With PBEsol, we obtain for SnAlO3 in P-31m, no. 162 an elastic Debye temperature of 437.5 K. With PBEsol, we obtain for GaNi2Ti in P4/mmm, no. 123 an elastic Debye temperature of 381.5 K. Calculations on AlCu2Ag in P-6m2, no. 187 with r²SCAN yield an elastic Debye temperature of 354.5 K. With PET-OMat-S (machine-learned potential), we obtain for CeAs5 in P21/m an elastic Debye temperature of 242.6 K. Calculations on InLaS3 in Pnma, no. 62 with PET-OMat-S (machine-learned potential) yield an elastic Debye temperature of 251.7 K. Calculations on MnY2MgB in P4/mmm, no. 123 with HSE06 yield an elastic Debye temperature of 419.0 K. Calculations on Cu7Ni2 in Immm, no. 71 with r²SCAN yield an elastic Debye temperature of 391.8 K. Calculations on CsGeSb in P63mc with r²SCAN yield an elastic Debye temperature of 184.5 K. Calculations on SrSbBiO6 in P312, no. 149 with PBEsol yield an elastic Debye temperature of 346.2 K. Calculations on Ta2WTi in P4/mmm with PBEsol yield an elastic Debye temperature of 233.1 K. With r²SCAN, we obtain for Ga3InSbAs3 in P1, no. 1 (on the lattice of InAl3SbAs3) an elastic Debye temperature of 295.4 K. When RhTi2 (phase not stated) is measured, the Debye temperature is 478 K (calorimetric). Calculations on RhTi2 in I4/mmm, no. 139 with r²SCAN yield an elastic Debye temperature of 474.7 K.